{"compound": "TaRe3Be8", "space_group": "P3m1, No. 156", "method": "r2SCAN meta-GGA", "N(EF) with SOC [per eV per atom]": 0.23}